RbAuI3 in C2/m; DFT (LDA); unit cell volume (Z = 4) 729.8 Å³; volume per atom 36.49 Å³
Hg2MgSeTe2 in Cm, #8; r²SCAN+rVV10; unit cell volume 385.2 Å³; number of atoms in the cell 12; volume per atom 32.10 Å³
diopside (CaMgSi2O6) in C2/c; DFT (r2SCAN); unit cell volume 438.0 Å³; number of atoms in the cell 40; volume per atom 10.95 Å³
Na2CuNiF6 in P21/c, #14; r²SCAN+U; volume of the unit cell (Z = 2) 228.4 Å³
Ba3Ir in P63/mcm, #193; r²SCAN+rVV10; unit cell volume (Z = 2) 391.2 Å³
InGaZnO4 in R3m, #160; PET-MAD-S 1.6+D3(BJ) (machine-learned potential); unit cell volume (hexagonal axes) 242.3 Å³; number of formula units Z 3
TiIrPdAl in I-4m2, #119; DFT (r2SCAN); unit cell volume 116.0 Å³; number of formula units Z 2
SrRhBi in P21/c; DFT (r2SCAN); unit-cell volume (12 atoms) 332.0 Å³
SeS2 in C2, #5; rev-vdW-DF2 (remark: doubtful: it relaxed to a cell whose proportions differ from the given one's by over 8%); volume of the conventional unit cell (Z = 2) 143.5 Å³
Ba2AgO3 in Pbcm; DFT (r2SCAN); unit cell volume (Z = 8) 876.0 Å³
Nb2Ga in I4/mmm, #139; hybrid DFT (HSE06); unit cell volume 102.2 Å³; number of formula units Z 2
Ru2AlAs in P4/mmm; DFT (r2SCAN); unit cell volume (4 atoms) 53.92 Å³
chalcopyrite-type LiPN2; hybrid DFT (HSE06); unit cell volume 147.8 Å³; number of formula units Z 4; volume per atom 9.240 Å³
MgH2 in C2/m, #12; hybrid DFT (HSE06); conventional cell volume 520.2 Å³; number of atoms in the cell 36
zabuyelite (Li2CO3); r²SCAN+D4; cell volume V (Z = 4) 228.7 Å³
Sc2Au2Cd3 in R-3m, #166; DFT-PBEsol; cell volume V (hexagonal axes) 419.4 Å³; number of formula units Z 3; volume per atom 19.97 Å³
Ba2NiSi3 in Fmmm; DFT (r2SCAN); conventional cell volume 1185 Å³; number of atoms in the cell 48; volume per atom 24.68 Å³
Mn2Ge in P63/mmc, #194; OFR2; cell volume V 74.40 Å³; number of atoms in the cell 6
Sb2Te2SeS in P-1, #2; optB86b-vdW; volume of the conventional unit cell (12 atoms) 353.1 Å³
Fe2AlB2 in P4/mbm, #127; DFT (r2SCAN); volume of the conventional unit cell (Z = 2) 87.98 Å³
SrVO2 in C2/m, #12; vdW-DF-C09; unit cell volume 99.02 Å³; number of formula units Z 2
Zr4Sn2CN in P-3m1, #164; DFT-PBEsol; volume of the conventional unit cell 137.6 Å³; number of atoms in the cell 8
A15 Ti3Au; SCAN; unit cell volume 128.7 Å³; number of formula units Z 2
IrNi2CuAl2 in P-4m2, #115; revPBE; unit cell volume (Z = 1) 93.84 Å³
Zr4VNi4P4 in I4/m, #87; DFT (r2SCAN); volume of the conventional unit cell (Z = 2) 368.4 Å³; volume per atom 14.17 Å³
Sc3Au2CuZn3 in P-62m, #189; DFT-PBEsol; cell volume V (Z = 1) 153.3 Å³; volume per atom 17.03 Å³
VAlSe3 in R32, #155; DFT-PBEsol; volume of the conventional unit cell (hexagonal axes, Z = 6) 594.4 Å³
Cr2Co9Ni in P4/mmm, #123; DFT (r2SCAN); cell volume V 131.9 Å³; number of atoms in the cell 12
HgCl2 in Pnma; r²SCAN+rVV10; cell volume V 316.4 Å³; number of atoms in the cell 12
PbHfSe3 in P-1, #2; r²SCAN+rVV10+SOC; cell volume V (10 atoms) 276.0 Å³
SrAuZn2Ga in Fmm2, #42; DFT (r2SCAN); unit cell volume 414.3 Å³; number of atoms in the cell 20; volume per atom 20.72 Å³
Mg2CoTa2O8 in C2/c, #15; PBE+U; conventional cell volume (Z = 4) 593.8 Å³